{"compound": "La3Co13B2", "space_group": "P6/mmm", "method": "r²SCAN", "μ_B [Bohr magnetons]": -0.07}
{"compound": "Mn3Sn", "space_group": "Fm-3m", "method": "r²SCAN", "μ_Sn [Bohr magnetons]": -0.07}
{"compound": "Ta2Cr2CoNi", "space_group": "Amm2", "method": "r²SCAN", "μ_Co [Bohr magnetons]": 1.28, "μ_Ni [Bohr magnetons]": 0.15}
{"compound": "SrFe(SeO4)2", "space_group": "P-1", "method": "r2SCAN+U", "μ_Fe [Bohr magnetons]": 3.51}
{"compound": "VNi3Pt4", "space_group": "I4/mmm", "method": "r²SCAN", "μ_V [Bohr magnetons]": -0.81, "μ_Pt [Bohr magnetons]": 0.20}
{"compound": "Co5GaB2", "space_group": "Immm", "method": "r²SCAN", "μ_Ga [Bohr magnetons]": -0.03, "μ_B [Bohr magnetons]": -0.09}
{"compound": "Ti6CrGa5", "space_group": "Immm", "method": "r²SCAN", "μ_Cr [Bohr magnetons]": -2.78}
{"compound": "Ba2CaAmO6", "space_group": "P2_1/c", "method": "r²SCAN", "μ_Am [Bohr magnetons]": 3.20}
{"compound": "FeRhO4", "space_group": "P2_1/c", "method": "r2SCAN+U", "μ_Fe [Bohr magnetons]": 3.75, "μ_Rh [Bohr magnetons]": -0.62}
{"compound": "RbTl2VF6", "space_group": "P2_1/c", "method": "r2SCAN+U", "μ_V [Bohr magnetons]": 1.53}
{"compound": "Ti5NbO12", "space_group": "C2/m", "method": "r²SCAN", "μ_Nb [Bohr magnetons]": 0.09}
{"compound": "CmHP4O12", "space_group": "P-1", "method": "r²SCAN", "Cm local moment mCm [Bohr magnetons]": 6.46}
{"compound": "Eu2MgTaO6", "space_group": "P2_1/c", "method": "r²SCAN", "μ_Eu [Bohr magnetons]": 6.34}
{"compound": "YNi4Pt", "space_group": "Cmmm", "method": "r²SCAN", "μ_Y [Bohr magnetons]": -0.07, "μ_Pt [Bohr magnetons]": 0.14}
{"compound": "NiCoSe2", "space_group": "P-4m2", "method": "r2SCAN+rVV10", "μ_Ni [Bohr magnetons]": 0.05}
{"compound": "Ni4Rh2Pt3", "space_group": "C2/m", "method": "r²SCAN", "μ_Rh [Bohr magnetons]": 0.90}
{"compound": "HfMo2Fe9", "space_group": "R-3m", "method": "r²SCAN", "μ_Hf [Bohr magnetons]": -0.41, "μ_Mo [Bohr magnetons]": -0.14}
{"compound": "LiPu2Cl6", "space_group": "P21/c", "method": "r2SCAN+rVV10", "μ_Pu [Bohr magnetons]": 5.13}
{"compound": "Na3MoF7", "space_group": "Cm", "method": "r2SCAN+U", "μ_Mo [Bohr magnetons]": 1.15}
{"compound": "Eu2H3Cl", "space_group": "P-3m1", "method": "r²SCAN", "μ_Eu [Bohr magnetons]": 6.64}
{"compound": "Cs2ScV3F12", "space_group": "R-3m", "method": "r2SCAN+U", "μ_V [Bohr magnetons]": 2.03}
{"compound": "LiPa4O10", "space_group": "I4/m", "method": "r²SCAN", "μ_Pa [Bohr magnetons]": 0.20}
{"compound": "SrLa7Mn8O24", "space_group": "Pm-3m", "method": "r2SCAN+U", "μ_Mn [Bohr magnetons]": 3.36}
{"compound": "Ra2SrPaO6", "space_group": "C2/m", "method": "r²SCAN", "μ_Pa [Bohr magnetons]": 0.07}